Calculated properties

r2SCAN with HSE06 band edges gives the Ga vacancy in Ga$_{7}$BN$_{8}$ (Cm, monoclinic) (Wyckoff position 4b at (0.34, 0.24, 0.17), most favourable chemical potential limit for the defect) (remark: further charges may be stable) a formation energy with Fermi level at valence band top (charge -3) of 12.02 eV.
r2SCAN with HSE06 band edges predicts that La on In's site in ZnInGaO4 (R3m) (in the growth that favours it most) has a formation energy with Fermi level at valence band top (charge 0) of 1.24 eV.
r2SCAN with HSE06 band edges gives antisite As on the Cu sublattice in keutschite (AgCu$_{2}$AsS$_{4}$) (at the chemical potential limit most favorable to the defect) a formation energy with Fermi level at valence band top (charge +2) of 1.50 eV, a formation energy with Fermi level at valence band top (charge 0) of 2.01 eV, a formation energy with Fermi level at valence band top (charge -1) of 2.97 eV and a formation energy with Fermi level at valence band top (charge -2) of 3.78 eV.
r2SCAN+rVV10 with HSE06 band edges predicts that interstitial Li in LiAlTe2 (I-42d) (in the growth that favours it most) (remark: further charges may be stable) has a formation energy with Fermi level at valence band top (charge +1) of -0.82 eV.
r2SCAN+rVV10 with HSE06 band edges predicts that the Te vacancy in BiInTeS$_{2}$ (P2$_{1}$/m, monoclinic) (at the chemical potential limit most favorable to the defect) (remark: further charges may be stable) has a formation energy with Fermi level at valence band top (charge +2) of -0.76 eV, a formation energy with Fermi level at valence band top (charge +1) of 0.37 eV and a formation energy with Fermi level at valence band top (charge 0) of 0.94 eV.
r2SCAN with HSE06 band edges gives a native S interstitial in olivine-type magnesium thioaluminate (at the chemical potential limit most favorable to the defect) a formation energy with Fermi level at valence band top (charge +4) of -0.10 eV, a formation energy with Fermi level at valence band top (charge +3) of 0.38 eV, a formation energy with Fermi level at valence band top (charge +2) of -0.14 eV, a formation energy with Fermi level at valence band top (charge +1) of 0.84 eV, a formation energy with Fermi level at valence band top (charge 0) of 2.11 eV and a formation energy with Fermi level at valence band top (charge -1) of 5.58 eV.
r2SCAN with HSE06 band edges predicts that H at an interstitial site in Cu$_{2}$Al$_{2}$Se$_{3}$S (C2, monoclinic) (at the chemical potential limit most favorable to the defect) has a formation energy with Fermi level at valence band top (charge +1) of 1.01 eV and a formation energy with Fermi level at valence band top (charge -1) of 2.97 eV.
r2SCAN with HSE06 band edges predicts that the O vacancy in brannerite-type zinc metavanadate (Wyckoff position 4i (0.31, 0, 0.43), at the chemical potential limit that most favours the defect) (remark: further charges may be stable) has a formation energy with Fermi level at valence band top (charge +2) of -3.60 eV and a formation energy with Fermi level at valence band top (charge +1) of -1.39 eV.
r2SCAN+rVV10 with HSE06 band edges predicts that Li on Hg's site in Hg4BeSe5 (I-4) (in the growth that favours it most) has a formation energy with Fermi level at valence band top (charge +1) of 1.05 eV, a formation energy with Fermi level at valence band top (charge 0) of 0.55 eV and a formation energy with Fermi level at valence band top (charge -1) of 0.56 eV.
r2SCAN with HSE06 band edges gives a F dopant on an O site in K$_{2}$Na$_{4}$Be$_{2}$O$_{5}$ (P4$_{2}$/mnm, tetragonal) (8j position, fractional coordinates 0.23, 0.23, 0.36, at the defect's most favourable allowed chemical potentials) (remark: further charges may be stable) a formation energy with Fermi level at valence band top (charge +1) of -1.81 eV and a formation energy with Fermi level at valence band top (charge -1) of 6.46 eV.
r2SCAN with HSE06 band edges predicts that a C dopant on an As site in Ta$_{4}$Co$_{5}$As$_{5}$ (I$\bar{4}$, tetragonal) (Wyckoff position 8g (0.09, 0.21, 0.75), chemical potential limit giving the lowest defect formation energy) has a formation energy with Fermi level at valence band top (charge +1) of 3.75 eV, a formation energy with Fermi level at valence band top (charge 0) of 4.32 eV and a formation energy with Fermi level at valence band top (charge -1) of 5.41 eV.
r2SCAN with HSE06 band edges predicts that interstitial H in Sr2RhSbO6 (P21/c) (in the growth that favours it most) has a formation energy with Fermi level at valence band top (charge +1) of 0.04 eV and a formation energy with Fermi level at valence band top (charge 0) of 1.97 eV.
r2SCAN with HSE06 band edges gives antisite As on the Ga sublattice in luzonite-type Ga$_{3}$AlAs$_{4}$ (at the chemical potential limit most favorable to the defect) (remark: further charges may be stable) a formation energy with Fermi level at valence band top (charge +2) of 0.33 eV, a formation energy with Fermi level at valence band top (charge +1) of 0.75 eV and a formation energy with Fermi level at valence band top (charge 0) of 1.62 eV.
r2SCAN with HSE06 band edges predicts that a native Ca interstitial in spurrite (Ca$_{5}$Si$_{2}$O$_{8}$(CO$_{3}$)) (at the chemical potential limit most favorable to the defect) (remark: further charges may be stable) has a formation energy with Fermi level at valence band top (charge +2) of -4.73 eV and a formation energy with Fermi level at valence band top (charge 0) of 3.33 eV.
r2SCAN with HSE06 band edges gives a native O interstitial in rubidium molybdenyl iodate (RbMoO$_{3}$(IO$_{3}$)) (Pna2$_{1}$, orthorhombic) (chemical potentials set by the host's decomposition products) a formation energy with Fermi level at valence band top (charge 0) of 1.58 eV and a formation energy with Fermi level at valence band top (charge -2) of 6.15 eV.
r2SCAN with HSE06 band edges predicts that a Nb dopant on a Zr site in Cu$_{4}$Zr$_{7}$S$_{16}$ (R3m, rhombohedral) (Wyckoff position 9b at (0.16, 0.84, 0.39), most favourable chemical potential limit for the defect) has a formation energy with Fermi level at valence band top (charge +1) of -0.12 eV, a formation energy with Fermi level at valence band top (charge 0) of 0.83 eV and a formation energy with Fermi level at valence band top (charge -1) of 2.04 eV.
r2SCAN with HSE06 band edges gives a Cl dopant on an O site in La$_{2}$Ta$_{3}$O$_{8}$S$_{2}$ (Pnnm, orthorhombic) (8h site at (0.06, 0.4, 0.26), under the most favorable growth conditions for the defect) (remark: further charges may be stable) a formation energy with Fermi level at valence band top (charge +1) of 1.44 eV, a formation energy with Fermi level at valence band top (charge 0) of 2.49 eV and a formation energy with Fermi level at valence band top (charge -1) of 4.68 eV.
r2SCAN with HSE06 band edges predicts that H at an interstitial site in ZnBe$_{2}$Se$_{3}$ (Cc, monoclinic) (at the chemical potential limit most favorable to the defect) has a formation energy with Fermi level at valence band top (charge +1) of 1.00 eV and a formation energy with Fermi level at valence band top (charge -1) of 4.13 eV.
r2SCAN with HSE06 band edges gives Li on Ca's site in Ca2CuZn2P3 (P63/mmc) (in the growth that favours it most) a formation energy with Fermi level at valence band top (charge 0) of 0.25 eV and a formation energy with Fermi level at valence band top (charge -1) of 0.26 eV.
r2SCAN with HSE06 band edges gives N on P's site in CoP2 (P21/c) (site 4e at 0.16 0.13 0.82, in the growth that favours it most) (remark: further charges may be stable) a formation energy with Fermi level at valence band top (charge 0) of 2.47 eV.
r2SCAN+rVV10 with HSE06 band edges gives a native Te interstitial in Cu$_{2}$ZrTe$_{3}$ (C2/m, monoclinic) (at the chemical potential limit most favorable to the defect) (remark: further charges may be stable) a formation energy with Fermi level at valence band top (charge 0) of 1.66 eV.
r2SCAN with HSE06 band edges gives the Bi vacancy in Bi$_{2}$Si$_{3}$O$_{9}$ (P6$_{3}$/m, hexagonal) (at the chemical potential limit most favorable to the defect) (remark: further charges may be stable) a formation energy with Fermi level at valence band top (charge +1) of 6.48 eV, a formation energy with Fermi level at valence band top (charge -1) of 7.68 eV, a formation energy with Fermi level at valence band top (charge -2) of 8.83 eV and a formation energy with Fermi level at valence band top (charge -3) of 11.07 eV.
r2SCAN+rVV10 with HSE06 band edges gives the Ga vacancy in Ag$_{3}$InGa$_{2}$Se$_{6}$ (I$\bar{4}$, tetragonal) (Wyckoff position 2b at (0, 0, 0.5), most favourable chemical potential limit for the defect) a formation energy with Fermi level at valence band top (charge +3) of 2.15 eV, a formation energy with Fermi level at valence band top (charge +2) of 2.06 eV, a formation energy with Fermi level at valence band top (charge 0) of 2.21 eV, a formation energy with Fermi level at valence band top (charge -1) of 2.43 eV, a formation energy with Fermi level at valence band top (charge -2) of 3.21 eV and a formation energy with Fermi level at valence band top (charge -3) of 4.30 eV.
r2SCAN with HSE06 band edges predicts that Ir vacancy in IrSiS (P21/c) (in the growth that favours it most) has a formation energy with Fermi level at valence band top (charge +1) of 2.68 eV, a formation energy with Fermi level at valence band top (charge 0) of 3.48 eV, a formation energy with Fermi level at valence band top (charge -1) of 4.61 eV, a formation energy with Fermi level at valence band top (charge -2) of 6.58 eV and a formation energy with Fermi level at valence band top (charge -3) of 8.86 eV.
r2SCAN with HSE06 band edges gives a native In interstitial in calcite-type indium orthoborate (at the chemical potential limit most favorable to the defect) (remark: further charges may be stable) a formation energy with Fermi level at valence band top (charge +3) of -3.69 eV and a formation energy with Fermi level at valence band top (charge +1) of 2.59 eV.
r2SCAN+rVV10 with HSE06 band edges gives Ba on Cs's site in CsAgHfTe3 (P21/m) (in the growth that favours it most) a formation energy with Fermi level at valence band top (charge +1) of 0.45 eV and a formation energy with Fermi level at valence band top (charge 0) of 1.18 eV.
r2SCAN with HSE06 band edges predicts that a Sc dopant on a Mg site in cubic magnesium germanide (at the chemical potential limit most favorable to the defect) has a formation energy with Fermi level at valence band top (charge +1) of 0.03 eV and a formation energy with Fermi level at valence band top (charge 0) of 0.53 eV.
r2SCAN with HSE06 band edges predicts that a Ni dopant on a Zn site in BaZnPF (P4/nmm, tetragonal) (at the chemical potential limit most favorable to the defect) has a formation energy with Fermi level at valence band top (charge 0) of 0.89 eV, a formation energy with Fermi level at valence band top (charge -1) of 1.89 eV and a formation energy with Fermi level at valence band top (charge -2) of 3.30 eV.
r2SCAN with HSE06 band edges predicts that F on O's site in cubic Y2O3 (Ia-3) (in the growth that favours it most) (remark: further charges may be stable) has a formation energy with Fermi level at valence band top (charge +1) of -4.29 eV and a formation energy with Fermi level at valence band top (charge -1) of 6.32 eV.
r2SCAN with HSE06 band edges predicts that Al on Ti's site in TiSnO4 (Cm) (site 2a at 0 0 0, in the growth that favours it most) has a formation energy with Fermi level at valence band top (charge +1) of 0.92 eV and a formation energy with Fermi level at valence band top (charge -1) of 2.14 eV.
r2SCAN with HSE06 band edges predicts that antisite Al on the In sublattice in Cu$_{2}$InAlS$_{4}$ (I$\bar{4}$2m, tetragonal) (at the chemical potential limit most favorable to the defect) has a formation energy with Fermi level at valence band top (charge 0) of 0.15 eV.
r2SCAN with HSE06 band edges predicts that Ti vacancy in Mg4TiN4 (P-1) (in the growth that favours it most) has a formation energy with Fermi level at valence band top (charge +4) of 0.92 eV, a formation energy with Fermi level at valence band top (charge +3) of 2.06 eV, a formation energy with Fermi level at valence band top (charge +2) of 2.84 eV, a formation energy with Fermi level at valence band top (charge +1) of 4.10 eV and a formation energy with Fermi level at valence band top (charge -1) of 8.54 eV.